Computed values

formula, space group, case, functional, remark, result
ordered Mg0.8Zn0.2O, I4/m, "bands: hse06, direction: fastest, kelvin: 600, field: 100, length: 50, alpha: 0.15", "ensemble Monte Carlo (on r²SCAN's valleys corrected by HSE06, with an input set by hand)", with an input chosen by hand, "electron drift velocity vd (E = 100 kV/cm, T = 600 K) 0.41 10⁷ cm/s; electron ⟨E⟩ at 100 kV/cm, 600 K 0.083 eV; mean electron velocity over the first 50 nm of travel (E = 100 kV/cm, T = 600 K) 0.39 10⁷ cm/s; μe along the field (Monte Carlo, 600 K) 45 cm²/(V s)"
Mg3ZrPd4, P4/mmm, "neutral palladium-on-magnesium antisite (PdMg) (8-fold site), supercell size: 32 atoms", BEEF-vdW, -, DOS within ~0.4 eV of EF 0.558 states/eV per atom